First-principles data

According to r2SCAN meta-GGA, CsMg2Mn2As3 [No. 99] has a cell volume of 203.9 Å³, a number of atoms in the cell of 8 and a volume per atom of 25.49 Å³.
According to r2SCAN meta-GGA, Mn7Co [R-3m] has a volume of the unit cell (hexagonal axes) of 353.9 Å³ and a number of atoms in the cell of 24.
At the DFT-LDA level, K2MgZrS4 [No. 10] shows a conventional cell volume (8 atoms) of 174.6 Å³.
According to optB88-vdW, WAl4 [No. 87] has a unit-cell volume of 154.6 Å³ and a number of atoms in the cell of 10.
According to DFT (PBEsol), Ba2CuO2Cl [No. 166] has a cell volume (hexagonal axes) of 436.2 Å³, a number of formula units Z of 3 and a volume per atom of 24.23 Å³.
According to PET-OMat-S (machine-learned potential), NiRuAl2 [No. 123] has a unit cell volume (Z = 1) of 51.12 Å³.
According to r2SCAN meta-GGA, Na2ErBiS4 [No. 10] has a unit cell volume of 184.3 Å³, a number of formula units Z of 1 and a volume per atom of 23.04 Å³.
At the r2SCAN+rVV10 level, ordered Ga0.5Al0.5Bi [No. 160] shows a cell volume V (hexagonal axes) of 380.6 Å³, a number of atoms in the cell of 12 and a volume per atom of 31.72 Å³.